Simulation summary

GaSi₃C₃N (space group Pmm2), (100) facet
functional: DFT-r2SCAN
remark: may be polar
surface formation energy: 3.0 J/m^2

C₁₀H₁₄N₂O₈P₂Zn₂ (space group P2₁/c)
functional: r2SCAN+rVV10
electron mass parallel to the b-axis: 4.1 m₀
conduction-band effective mass along c: 13 m₀

SrCdAsI (space group R3̄m), +1% biaxial strain in the (0001) plane
functional: HSE06+D3(BJ)
remark: without LO-TO splitting
ω_max(Γ): 189 cm⁻¹

BaPdF₄ (space group Fddd)
functional: DFT-r2SCAN
per-atom electron population of the occupied Ba(5p) states: 5.9
mean energy of the filled barium 5p states measured from the valence band edge: -11.25 eV
per-atom electron population of the occupied Pd(4d) states: 8.4
mean energy of the filled palladium 4d states measured from the valence band edge: -1.26 eV
per-atom electron population of the occupied F(2p) states: 5.7
mean energy of the filled fluorine 2p states measured from the valence band edge: -4.24 eV

Pd₂RuO₆ (space group P4₂/mnm)
functional: DFT-HSE06
calculated band gap: 0.5 eV

melt-quenched amorphous Hf₀.₅Ta₀.₅O₂.₂₅
functional: r2SCAN+rVV10
remark: a learned potential made the glass
optical dielectric constant: 4.47
relative permittivity ε_r (static): 19.9

Rb₂Co₃S₄ (space group Ibam), (112) facet, S termination above Rb, from the bulk band edges
functional: DFT-HSE06
VBM depth below vacuum: 5.4 eV

YSc2SnC (space group P4/mmm)
functional: DFT-r2SCAN
bulk modulus: 99 GPa